DFT results

When n-type carriers in calcium hafnium sulfide Ca₂HfS₄ (Cmmm) is calculated with HSE06 + SOC, the Seebeck coefficient at 900 K (doping 1e+18 per cm³) is -657 μV/K, the Seebeck coefficient at 900 K (doping 1e+19 per cm³) is -460 μV/K, the Seebeck coefficient at 900 K (doping 1e+20 per cm³) is -270 μV/K and the Seebeck coefficient at 900 K (doping 1e+21 per cm³) is -112 μV/K.
We ran r2SCAN + SOC on holes in SrAg2Se2 (P-3m1) (remark: The undoped crystal's own electrons and holes change the coefficient by 10 μV/K or more up to 10¹⁸ per cm³ at 900 K, and the second set's often at heavier doping and lower temperature too. Those values hang on the gap, and on giving electrons and holes the same relaxation time. r2SCAN usually makes a gap too narrow. HSE06 gives these bands a gap of 1.39 eV) and found that its Seebeck coefficient at 900 K (doping 1e+18 per cm³) is 639 μV/K, its Seebeck coefficient at 900 K (doping 1e+19 per cm³) is 516 μV/K, its Seebeck coefficient at 900 K (doping 1e+20 per cm³) is 326 μV/K and its Seebeck coefficient at 900 K (doping 1e+21 per cm³) is 161 μV/K.